DFT results

[r2SCAN+rVV10] Cs2Hg2SnI4 (space group I4/mmm): V/N = 40.5 Å^3/atom